CKMnO7P (space group P21, monoclinic); r2SCAN+U; energy above hull: 0.0 meV/atom; density: 2.92 g/cm³
C10H10O2S2 (space group C2/c, monoclinic); r2SCAN+rVV10; mean electron effective mass: 2.60 m_e